Simulation summary

We ran r2SCAN on AcRh3O6 (C2/m) and found that its magnetic moment is 0.00 μB per formula unit.

We ran r²SCAN+rVV10 on CrO<sub>5</sub>Ru (#85) and found that its net magnetic moment is 0.00 μB per formula unit.

We ran PBEsol on Co<sub>6</sub>NiPd (#25) (remark: another spin order may be lower) and found that its total spin moment is 10.84 μB per formula unit.

We ran r2SCAN on AsLi<sub>5</sub>Pd<sub>2</sub> (#123) and found that its magnetic moment is 0.00 μB per formula unit.

When FeZn (#123) is calculated with r2SCAN, the magnetic moment is 2.53 μB/formula unit.

We ran vdW-DF-cx on Fe<sub>2</sub>NiSn<sub>3</sub> (#65) (remark: other calculations of this phase find no net moment) and found that its total magnetic moment per formula unit is 2.94 μB.

When Ba3SiO5 (I4/mcm) is calculated with HSE06, the net magnetic moment is 0.00 μB per formula unit.

When AlGaIr<sub>4</sub>Mn<sub>2</sub> (#123) is calculated with HSE06 (remark: another spin order may be lower), the total spin moment is 8.56 μB/formula unit.

We ran HSE06 on Sr2SmNbO6 (P21/c) (remark: 4f moments left out) and found that its net moment per formula unit is 0.00 μB.

We ran r2SCAN on Fe<sub>3</sub>Pt<sub>2</sub> (#194) (remark: another spin order may be lower) and found that its magnetic moment per formula unit is 10.59 μB.

We ran r2SCAN on RaSn<sub>2</sub> (#164) and found that its net moment per formula unit is 0.00 μB.

When Cs<sub>4</sub>P<sub>7</sub>S<sub>28</sub>Sc<sub>4</sub>Ta (#1) is calculated with HSEsol, the magnetic moment is 0.00 μB per formula unit.